DFT results

r²SCAN run on tetragonal Ba2SrSn2 (P4/mbm) finished: net moment = 0.58 μB/formula unit
r²SCAN+rVV10 run on orthorhombic CrP2 (chromium diphosphide) (Pnnm) finished: magnetic moment = 0.00 μB per formula unit
r²SCAN run on tetragonal Y2MgGa2 (P4/mbm) finished: magnetic moment = 0.00 μB/formula unit
GGA-PBEsol run on orthorhombic Sc2IrCrO8 (Cmmm) (remark: other calculations of this phase find no net moment) finished: magnetic moment = 2.72 μB per formula unit
r²SCAN run on tetragonal Ti2IrAu (P4/mmm) finished: magnetic moment per formula unit = 0.00 μB
r²SCAN+rVV10 run on triclinic CuNbF8 (P-1) finished: net magnetic moment = 0.00 μB per formula unit
r²SCAN run on Na2ZnSi2O6 (Fdd2) finished: total magnetic moment per formula unit = 0.00 μB
GGA-PBEsol run on orthorhombic Cs2Mn4Se3S (Amm2) (remark: not the ground state) finished: net moment per formula unit = 5.58 μB